At the r2SCAN meta-GGA level, FeMoSi (space group Cmcm, #63) shows a total magnetic moment per formula unit of 0.00 μB.
According to r²SCAN+rVV10, AgZn2GaTe4 (space group I-42m) has a total spin moment of 0.00 μB/formula unit.
According to r²SCAN+rVV10, Al$_2$WAs$_4$ (space group P2$_1$, #4) has a total spin moment per formula unit of 0.00 μB.
At the HSE06 hybrid DFT level, CuSbOS (space group Pmn2$_1$, #31) shows a net moment of 0.00 μB/formula unit.
According to r2SCAN meta-GGA, Na$_4$Al$_3$Si$_3$O$_{14}$ (space group P1, #1) (remark: the magnetic order is undecided) has a magnetic moment of 1.00 μB/formula unit.
At the GGA-PBE level, PbS$_2$O$_3$ (space group P$\bar{1}$, #2) shows a net magnetic moment per formula unit of 0.00 μB.
According to r2SCAN meta-GGA, VTi$_2$Hg$_6$S$_6$ (space group R$\bar{3}$, #148) (remark: the magnetic order is undecided) has a magnetic moment of 1.37 μB per formula unit.
At the r2SCAN meta-GGA level, SnCaTeO$_6$ (space group P312, #149) shows a magnetic moment per formula unit of 0.00 μB.